r2SCAN meta-GGA run on orthorhombic CuGe3La2 [Fmmm] finished: energy above hull = 0.0 meV/atom, cohesive energy = 4.72 eV/atom, states at Fermi level = 0.32 per eV per atom, unenhanced Sommerfeld coefficient = 4.44 mJ/(mol K²), density = 6.85 g/cm³
r2SCAN meta-GGA run on rhombohedral CoFe6Ni2Y3 [R-3m] finished: energy above hull = 91 meV/atom, cohesive energy = 4.62 eV/atom, states at Fermi level = 0.57 per eV per atom, unenhanced Sommerfeld coefficient = 16.0 mJ/(mol K²), density = 6.99 g/cm³
r2SCAN meta-GGA run on hexagonal MoZn3 [P63/mmc] finished: energy above hull = 60 meV/atom, cohesive energy = 2.53 eV/atom, states at Fermi level = 0.16 per eV per atom, unenhanced Sommerfeld coefficient = 1.48 mJ/(mol K²), density = 8.64 g/cm³
r2SCAN meta-GGA run on orthorhombic AlCrNb [Amm2] finished: energy above hull = 110 meV/atom, cohesive energy = 4.66 eV/atom, states at Fermi level = 0.46 per eV per atom, unenhanced Sommerfeld coefficient = 3.27 mJ/(mol K²), density = 6.25 g/cm³